DFT results

[r2SCAN and r2SCAN+rVV10] CsSmSiS4 (P212121, orthorhombic) (remark: signs depend on the cell's orientation): electronic EO coefficient r52^el = 0.16 pm/V, electronic EO coefficient r41^el = 0.16 pm/V, electronic EO coefficient r63^el = 0.13 pm/V
[DFT-r2SCAN] Ti5TaC6 (C2/m, monoclinic): elastic constant C11 = 554 GPa, elastic constant C12 = 136 GPa, elastic constant C13 = 137 GPa, elastic constant C22 = 555 GPa, elastic constant C23 = 139 GPa, elastic constant C33 = 551 GPa
[DFT-HSE06] zinc(II) selenide, defect pair of a selenium-site vacancy and a substitutional indium impurity at the zinc site: charge-state transition level (+3/+1) referenced to the VBM = 0.30 eV, charge-state transition level (+3/+1) under the CBM = 2.11 eV, charge-state transition level (+1/-1) referenced to the VBM = 2.04 eV, charge-state transition level (+1/-1) under the CBM = 0.38 eV
[r2SCAN shifted to the HSE06 gap] SrTiSi3O9 (P-6c2): lowest photon energy with direct absorption coefficient α_dir ≥ 1 μm⁻¹ = 5.08 eV, calculated E_onset − E_g = 0.06 eV, lowest photon energy with direct absorption coefficient α_dir ≥ 10 μm⁻¹ = 5.32 eV, 589 nm absorption coefficient due to k-conserving transitions = 0.00 per μm, maximum theoretical PV efficiency for a 0.5-micrometer-thick absorber (direct absorption only) = 0.0 %